AgCuIn2 (Pmm2) / MACE-MPA-0 (machine-learned potential) / cell volume (Z = 1): 81.08 Å³
MgAgSe2O6 (C2/m) / HSE06 / cell volume V: 299.7 Å³ / number of formula units Z: 2
SnCdSSe (R3m, rhombohedral) / MACE-MPA-0 (machine-learned potential) / volume of the unit cell (hexagonal axes): 293.2 Å³ / number of atoms in the cell: 12
NaBC (P6$_{3}$/mmc, hexagonal) / r2SCAN+rVV10 / conventional cell volume: 56.40 Å³ / number of formula units Z: 2
LiMnSe2 (Pbcn) / r²SCAN / volume of the unit cell (16 atoms): 293.8 Å³
chalcopyrite AgGaSe2 (I-42d) / PET-OMat-S (machine-learned potential) / cell volume V (Z = 4): 412.8 Å³ / volume per atom: 25.80 Å³
ordered TiTa$_{0.5}$Nb$_{0.5}$Co$_{6}$ (P4/mmm, tetragonal) / r²SCAN / cell volume V: 182.3 Å³ / number of atoms in the cell: 16
Ba$_{3}$ZrSn$_{2}$O$_{9}$ (Cmmm, orthorhombic) / rigid-ion Morse (force field) / volume of the unit cell: 428.7 Å³ / number of formula units Z: 2
Cs$_{2}$FeO$_{4}$ (Pnma, orthorhombic) / r2SCAN+U / cell volume V (Z = 4): 587.4 Å³
chalcopyrite MgSnP$_{2}$ / HSE06 / volume of the unit cell (Z = 4): 398.9 Å³
Si$_{2}$Te$_{3}$ (R$\bar{3}$m, rhombohedral) / rev-vdW-DF2 / cell volume (hexagonal axes, Z = 3): 391.4 Å³
Sn$_{3}$HgSTe$_{3}$ (R3m, rhombohedral) / PBEsol / volume of the unit cell (hexagonal axes): 670.6 Å³ / number of atoms in the cell: 24